r²SCAN shifted to the HSE06 gap+SOC gives RbBi2Cl7 in Cmmm a computed absorption onset energy minus bandgap of 0.09 eV, a photon energy at which the direct absorption coefficient reaches 10 μm⁻¹ of 2.36 eV, an α at 589 nm (direct transitions only) of 0.00 per μm and a limiting efficiency of a 0.5-micrometre-thick solar cell based on the direct absorption spectrum of 18.3 %.
r²SCAN predicts that Al₂PdRhLa in P4/nmm, no. 129 has a stiffness coefficient c11 of 162 GPa, a stiffness coefficient c12 of 95.4 GPa, a stiffness coefficient c13 of 83.2 GPa, a stiffness coefficient c33 of 153 GPa, a stiffness coefficient c44 of 35.4 GPa and a stiffness coefficient c66 of 39.3 GPa.
PBEsol+DMFT predicts that Zn₃Ni₂Sr in P6/mmm, no. 191 has a largest screened d-shell local moment in the paramagnetic phase of 0.038 μB, a largest instantaneous d-shell magnetic moment of 0.881 μB and a quasiparticle mass renormalization of 1.142.
r²SCAN gives InHf₂P₃O₁₂ in R-3c, no. 167 a max. phonon frequency of 1226 cm^-1, a highest LO phonon frequency at Γ of 1226 cm^-1, an average phonon frequency of 463 cm^-1, a Θ_D from the first moment of the phonon DOS of 888 K, a largest phonon band gap of 365 cm^-1 and a ZPVE of 86.1 meV atom⁻¹.
r²SCAN+SOC gives holes in Ga₄La₃Cl in I4/mcm, no. 140 (remark: The undoped crystal's own electrons and holes change the coefficient by 10 μV/K or more up to 10²¹ per cm³ at 300 K, up to 10²¹ at 600 K and up to 10²¹ at 900 K, and the second set's often at heavier doping and lower temperature too. Those values, of which some even have their sign reversed, hang on the overlap, and on giving electrons and holes the same relaxation time. r2SCAN can close a real gap. HSE06 gives these bands no gap) a thermoelectric power (TEP) at 300 K with doping of 1e+18 per cubic centimetre of -4 uV/K, a thermoelectric power (TEP) at 300 K with doping of 1e+19 per cubic centimetre of -4 uV/K, a thermoelectric power (TEP) at 300 K with doping of 1e+20 per cubic centimetre of -4 uV/K and a thermoelectric power (TEP) at 300 K with doping of 1e+21 per cubic centimetre of -3 uV/K.
r²SCAN-L predicts that RuGeSi in P4/nmm has an electronic DOS in a window of about ±0.2 eV centered on the Fermi energy of 0.293 states/eV per atom.
LDA gives Ca₂RbCl₅ in Immm, no. 71 (+2.4% shear strain between [010] and [100]) a lowest ω_opt(Γ) (< 0 if imaginary) of 52.35 cm^-1.
HSE06+SOC predicts that electron carriers in YGeF₇ in P2₁, no. 4 has a thermoelectric power (TEP) at 300 K with doping of 1e+18 per cubic centimetre of -457 uV/K, a thermoelectric power (TEP) at 300 K with doping of 1e+19 per cubic centimetre of -263 uV/K, a thermoelectric power (TEP) at 300 K with doping of 1e+20 per cubic centimetre of -99 uV/K and a thermoelectric power (TEP) at 300 K with doping of 1e+21 per cubic centimetre of -21 uV/K.
r²SCAN predicts that CaCuAuGa2 in I-4m2 has a shear elastic modulus of 19.9 GPa, a Young modulus of 55.0 GPa, a Poisson's ratio ν of 0.38, a ρ of 7.70 g cm⁻³, an inverse volume compressibility of 76.7 GPa and a universal anisotropy index A^U of 0.54.
r²SCAN predicts that SbP4O12 in C2/c has an E_hull of 42 meV atom⁻¹, an atomisation energy per atom of 4.99 eV per atom, a ρ of 3.49 g cm⁻³ and a heat of formation with spin-orbit effects included of -2.037 eV per atom.
r²SCAN+rVV10 predicts that the interface between Ir(111) and Al₂O₃(01−12) (corundum structure) (remark: this method failed a lab check: a work of adhesion's change between two substrates) has an interfacial cleavage energy of 1.38 J/m², a work of adhesion (limited to the metal's work of cohesion) of 1.38 J/m² and a wetting angle of 122 degrees.
GGA-PBEsol predicts that SrCaMg₄Si₂Sn₂ in Amm2, no. 38 has an electronic DOS in a window of about ±0.2 eV centered on the Fermi energy of 0.367 states/eV per atom.